{"formula": "Cd₂ZnS₂Te", "sg": "Imm2", "xc": "HSE06", "computed band gap [eV]": 1.41}
{"formula": "Bi3AsTe3S3", "sg": "R3m", "xc": "r²SCAN+rVV10", "remark": "without spin-orbit coupling", "computed band gap [eV]": 0.24}
{"formula": "CdZn₃Te₄", "sg": "Pmm2", "xc": "r²SCAN", "computed band gap [eV]": 1.53}
{"formula": "RbTl₂TiBr₆", "sg": "P1̄", "xc": "r²SCAN+U+rVV10", "computed band gap [eV]": 1.51}
{"formula": "K₃Pb₂NbS₆", "sg": "C2/m", "xc": "HSE06", "computed band gap [eV]": 1.34}
{"formula": "Ta2PdNi3Al2", "sg": "P3m1", "xc": "r²SCAN+rVV10", "computed band gap [eV]": 0.00}
{"formula": "Hf2ZrCo2Pd2As4", "sg": "Pm", "xc": "r²SCAN", "computed band gap [eV]": 0.00}
{"formula": "K2Cu2PaSe4", "sg": "C2/m", "xc": "HSE06", "computed band gap [eV]": 1.64}
{"formula": "TiNiP₂", "sg": "P4/nmm", "xc": "HSE06", "computed band gap [eV]": 0.00}
{"formula": "Li₂C₂N₈·2H₂O", "sg": "P1̄", "xc": "GW (G₀W₀@r²SCAN)", "computed band gap [eV]": 7.29}
{"formula": "CePdF₆", "sg": "P3̄1c", "xc": "HSE06", "computed band gap [eV]": 2.90}
{"formula": "Ba₂PdAu₂", "sg": "C2/m", "xc": "r²SCAN", "computed band gap [eV]": 0.00}
{"formula": "GaAlB₂As₄", "sg": "Cm", "case": "lattice parameters set to GaAlB₂P₄ values", "xc": "TPSSh", "computed band gap [eV]": 0.80}
{"formula": "GeSn₃O₈", "sg": "C2/m", "xc": "HSEsol", "computed band gap [eV]": 2.70}
{"formula": "Ca₄SnAs", "sg": "P4/mmm", "xc": "HISS", "computed band gap [eV]": 0.00}
{"formula": "Sn₃SiGe", "sg": "Imm2", "xc": "HSE06", "computed band gap [eV]": 0.00}